Within EAM (force field), Co2Pt2Ni3 (space group #2) is found to have a conventional cell volume (Z = 1) of 82.33 Å³.

Sc3HfGa4 (space group Pmma) was studied in r2SCAN, where its conventional cell volume (Z = 2) equals 294.9 Å³.

Within r2SCAN+rVV10, Sr3RhSb2 (space group #62) is found to have a conventional cell volume (Z = 4) of 748.1 Å³ and a volume per atom of 31.17 Å³.

AlCl2Br (space group #12) was studied in HSE06+D3, where its conventional cell volume equals 525.1 Å³ and its number of formula units Z equals 4.

Cu5RuBr12 (space group #12) was studied in r2SCAN+U+rVV10, where its conventional cell volume (36 atoms) equals 871.9 Å³.

Within r2SCAN, InRhO2(OH)2 (space group #160) is found to have a conventional cell volume (hexagonal axes, 24 atoms) of 242.9 Å³.

Ag3SO4F (space group #215) was studied in r2SCAN, where its conventional cell volume (9 atoms) equals 124.6 Å³.

InAlTe2 (space group #122) was studied in r2SCAN+rVV10, where its conventional cell volume equals 525.8 Å³ and its number of formula units Z equals 4.

PtCuZn (space group I4mm) was studied in PBEsol, where its conventional cell volume equals 78.54 Å³ and its number of atoms in the cell equals 6.

In3AlAs4 (space group #156) was studied in PET-OMAD-S (machine-learned potential), where its conventional cell volume equals 214.9 Å³ and its number of formula units Z equals 1.

Cs2Li2PuTe4 (space group #12) was studied in r2SCAN+rVV10, where its conventional cell volume (Z = 2) equals 635.6 Å³ and its volume per atom equals 35.31 Å³.

Ga7NP3As3 (space group #160) was studied in GFN1-xTB (tight binding), where its conventional cell volume (hexagonal axes) equals 911.3 Å³ and its number of atoms in the cell equals 42.